Calculated properties

Compound; Space group; Method; Result
C₁₂H₃₀N₂O₁₄; P1̄, triclinic; r2SCAN+rVV10; "shear modulus 5.4 GPa; Young's modulus 14.1 GPa; Poisson ratio 0.31; density 1.51 g/cm³; hydrostatic bulk modulus 12.0 GPa; universal anisotropy index 1.4"
Hg₃BeSe₄; I4̄2m, tetragonal; r²SCAN; "shear modulus 20 GPa; Young's modulus 53 GPa"
SrMg₂AuSi; I4mm, tetragonal; r²SCAN; "shear modulus 34.1 GPa; Young's modulus 85.7 GPa; Poisson ratio 0.26; density 5.23 g/cm³; hydrostatic bulk modulus 58.7 GPa; universal anisotropy index 0.10"
CuNiV₄O₁₂; C2, monoclinic; r2SCAN+U; "shear modulus 34.7 GPa; Young's modulus 89.9 GPa; Poisson ratio 0.30; density 3.67 g/cm³; hydrostatic bulk modulus 71.5 GPa; universal anisotropy index 0.35"
LaIn₂Ge; P4/mmm, tetragonal; r²SCAN; "shear modulus 32.4 GPa; Young's modulus 82.4 GPa; Poisson ratio 0.27; density 7.23 g/cm³; hydrostatic bulk modulus 60.1 GPa; universal anisotropy index 0.08"
URu₂Al₁₀; Cmcm, orthorhombic; r²SCAN; "shear modulus 78.0 GPa; Young's modulus 193 GPa; Poisson ratio 0.24; density 5.63 g/cm³; hydrostatic bulk modulus 123 GPa; universal anisotropy index 0.14"
Y2Zr2N3; R-3m; r²SCAN; "shear modulus 52 GPa; Young's modulus 140 GPa"
Hf₃Si₃As₂Te; P4/nmm, tetragonal; r²SCAN; "shear modulus 51 GPa; Young's modulus 121 GPa"
Ti₆Al₄C₇; P6̄m2, hexagonal; r²SCAN; "shear modulus 148 GPa; Young's modulus 353 GPa"
Sc₄InC₂S; P6̄m2, hexagonal; r²SCAN; "shear modulus 72.3 GPa; Young's modulus 177 GPa; Poisson ratio 0.22; density 4.27 g/cm³; hydrostatic bulk modulus 105 GPa; universal anisotropy index 0.20"
HfZr2Au; P4/mmm; r²SCAN; "shear modulus 51.6 GPa; Young's modulus 135 GPa; Poisson ratio 0.31; density 10.9 g/cm³; hydrostatic bulk modulus 119 GPa; universal anisotropy index 0.90"
CeAgCd; P63/mmc; r²SCAN; "shear modulus 29 GPa; Young's modulus 73 GPa"